Calculations on SrGaSbO (P6_3mc) with DFT (r2SCAN) yield a G-modulus of 31.4 GPa, a modulus of elasticity of 78.5 GPa, a Poisson's ratio of 0.25, a density ρ of 5.16 g/cm³, a bulk modulus (K) of 51.0 GPa and a universal anisotropy index (5G_V/GR + KV/KR − 6) of 0.25.
Calculations on a (0 1 3) slab of Pd2Zn (Pnma) with DFT (r2SCAN) yield a specific surface energy of 1.5 J m⁻².